Calculated properties

formula & space group & method & Debye velocity v$_{D}$ [km/s] & fastest elastic wave speed in any crystal direction [km/s] & minimum acoustic velocity v$_{min}$ over all propagation directions [km/s] & acoustic impedance Z (polycrystal) [MRayl] & Cahill minimum thermal conductivity κ$_{min}$ at 300 K [W/(m·K)] \\
\hline
Sc$_{2}$GeTe$_{4}$ & C2/m & r²SCAN+rVV10 & 2.38 & 3.88 & 1.93 & 20.3 & 0.45 \\